First-principles data

When Ba₄LaTiNb₃O₁₅ [P3m1] is calculated with r2SCAN meta-GGA (remark: has imaginary modes; without LO-TO splitting), the highest zone-center phonon frequency is 853 cm-1. We ran SevenNet-0 (machine-learned potential) on CrNi₅ [F4̄3m] (remark: not the ground state; without LO-TO splitting) and found that its highest zone-center phonon frequency is 478 cm-1.